{"compound": "C12H14N2O10U", "space_group": "P-1, #2", "method": "r2SCAN+rVV10", "hole effective mass at 7° from the normal to the ac plane [m_e]": 6.2, "effective hole mass along a direction tilted 7° from the c axis [m_e]": 23}
{"compound": "Zr6CI14", "space_group": "Cmce, #64", "method": "r2SCAN+rVV10", "mh* along a [m_e]": 1.7, "mh* along c [m_e]": 1.9, "hole effective mass along b [m_e]": 13}
{"compound": "ZnNi2TeO6", "space_group": "Pnnm, #58", "method": "r2SCAN+U", "mh* along c [m_e]": 5.9, "mh* along a [m_e]": 6.9, "hole effective mass along b [m_e]": 12}
{"compound": "Na3AgH4", "space_group": "Pmn21, #31", "method": "DFT-r2SCAN", "mh* along c [m_e]": 0.51, "mh* along a [m_e]": 3.4, "hole effective mass along b [m_e]": 5.0}
{"compound": "PtBr3", "space_group": "R-3, #148", "method": "r2SCAN+rVV10", "ab-plane hole mass [m_e]": 19, "mh* along c [m_e]": 6.4}
{"compound": "Sr6Ta2O11", "space_group": "P1", "method": "DFT-r2SCAN", "hole band mass in a direction inclined at 12° to [100] [m_e]": 4.0, "hole effective mass at 13° from the normal to the ac plane [m_e]": 8.1}
{"compound": "NaAlO2", "space_group": "Pna21, #33", "method": "DFT-r2SCAN", "hole effective mass along b [m_e]": 3.7, "mh* along c [m_e]": 4.2, "mh* along a [m_e]": 7.1}
{"compound": "BaCoN3", "space_group": "C2/m, #12", "method": "DFT-r2SCAN", "mh* along c [m_e]": 0.52, "hole effective mass perpendicular to the bc plane [m_e]": 4.5, "hole effective mass along b [m_e]": 16}